{"compound": "Sr4AlNbO8", "space_group": "P21/c", "system": "Li on Sr's site, site 4e at 0.21 0.22 0.55, in the growth that favours it most", "method": "r2SCAN with HSE06 band edges", "remark": "further charges may be stable", "defect formation energy at the valence band maximum (q = +1) [eV]": 2.21, "defect formation energy at the valence band maximum (q = 0) [eV]": 1.71, "defect formation energy at the valence band maximum (q = -1) [eV]": 2.99}
{"compound": "tetragonal Cu₂GaBS₄", "space_group": "I4̄, #82", "system": "H at an interstitial site, in the growth environment that most promotes this defect", "method": "r2SCAN with HSE06 band edges", "defect formation energy at the valence band maximum (q = +1) [eV]": 0.94, "defect formation energy at the valence band maximum (q = 0) [eV]": 2.34, "defect formation energy at the valence band maximum (q = -1) [eV]": 3.27}
{"compound": "monoclinic KHfS₂F", "space_group": "P2₁/m, #11", "system": "S interstitial, in the growth environment that most promotes this defect", "method": "r2SCAN with HSE06 band edges", "defect formation energy at the valence band maximum (q = +2) [eV]": -0.02, "defect formation energy at the valence band maximum (q = -1) [eV]": 3.58}
{"compound": "Sn3GeO8", "space_group": "Immm", "system": "Sn vacancy, site 4f at 0.25 0.5 0, in the growth that favours it most", "method": "r2SCAN with HSE06 band edges", "defect formation energy at the valence band maximum (q = 0) [eV]": 8.42, "defect formation energy at the valence band maximum (q = -1) [eV]": 10.27, "defect formation energy at the valence band maximum (q = -4) [eV]": 16.78}
{"compound": "monoclinic Mg₆SeS₅", "space_group": "C2/m, #12", "system": "substitutional Al on the Mg site, Wyckoff position 8j (0.24, 0.33, 0.75), chemical potential limit giving the lowest defect formation energy", "method": "r2SCAN with HSE06 band edges", "defect formation energy at the valence band maximum (q = +1) [eV]": -1.75, "defect formation energy at the valence band maximum (q = 0) [eV]": 1.51, "defect formation energy at the valence band maximum (q = -1) [eV]": 4.89}
{"compound": "chalcopyrite ZnGeAs₂", "system": "substitutional Al on the Zn site, in the growth environment that most promotes this defect", "method": "r2SCAN with HSE06 band edges", "remark": "further charges may be stable", "defect formation energy at the valence band maximum (q = +1) [eV]": -0.14, "defect formation energy at the valence band maximum (q = 0) [eV]": 0.90}
{"compound": "triclinic CsCa(N₃)₃·H₂O", "space_group": "P1̄, #2", "system": "substitutional Cl on the O site, chemical potential limit: equilibrium with host decomposition phases", "method": "r2SCAN with HSE06 band edges", "defect formation energy at the valence band maximum (q = -1) [eV]": 4.96}
{"compound": "orthorhombic ordered Bi₂Se₁.₅S₁.₅", "space_group": "Pmc2₁, #26", "system": "H at an interstitial site, in the growth environment that most promotes this defect", "method": "r2SCAN+rVV10 with HSE06 band edges", "defect formation energy at the valence band maximum (q = +1) [eV]": -0.22, "defect formation energy at the valence band maximum (q = -1) [eV]": 2.72}